HSE06 run on K4LaNb5O15 (space group C2/m) finished: computed energy gap = 0.00 eV
rVV10 run on C7H6FN3O4S2 (space group P1) finished: formation energy from the elements = -0.41 eV/atom
r2SCAN run on NaLi2Bi3S6 (space group C2/m) finished: Li quadrupolar coupling constant C_Q (absolute value) = 0.026 MHz, maximum lithium nuclear quadrupole resonance (NQR) frequency = 0.014 MHz
r²SCAN+rVV10 run on NbOI2Br (space group C2) finished: elastic tensor component C44 = 10.7 GPa, elastic tensor component C55 = 5.7 GPa, elastic tensor component C66 = 8.7 GPa, elastic tensor component C15 = 0.6 GPa, elastic tensor component C25 = 0.4 GPa, elastic tensor component C35 = 0.3 GPa
r2SCAN run on diamond cubic Si (space group Fd-3m), (111) surface, ending in Si over Si finished: outward relaxation of surface Si atoms relative to the slab center = -0.15 Å
r2SCAN run on YAg2Zn5 (space group Immm) finished: unscreened plasma energy of the conduction electrons = 5.74 eV, unscreened plasma energy (minimum over polarisation directions) = 4.73 eV, lowest bulk plasmon energy = 11.32 eV, LSPR quality factor −ε′/ε″ (λ = 633 nm) = 0.85, solar absorptance α_s (opaque) = 28 %, light transmittance τ_v of a 10 nm layer = 29 %
G0W0 with spin-orbit coupling run on HgIn2Se3 (space group C2/m) finished: computed energy gap = 2.13 eV
r²SCAN+rVV10 run on Pnma LaYO3(100) on Ia-3 Lu2O3(110) finished: work per unit area to separate the interface into two free surfaces = 1.58 J/m², closest atomic contact across the interface = 2.05 Å, interfacial dipole energy = 0.64 eV